Simulation summary

r²SCAN gives GeSi5 (Cmc21) a unit cell volume (24 atoms) of 528.8 Å³.